{"compound": "monoclinic HfO2", "space_group": "P21/c", "system": "Sn_Hf-Ca_Hf pair", "method": "HSE06 hybrid DFT", "binding energy (positive if they attract) (Ca_Hf(-2) + Sn_Hf(0) → Ca_Hf–Sn_Hf(-2)) [eV]": 0.11}
{"compound": "monoclinic ZrO2", "system": "Sc_Zr-Ca_Zr pair", "method": "PBE0", "remark": "the host may rearrange around Ca_Zr–Sc_Zr(0); the host may rearrange around Ca_Zr(0)", "binding energy (positive if they attract) (Ca_Zr(0) + Sc_Zr(0) → Ca_Zr–Sc_Zr(0)) [eV]": 0.85}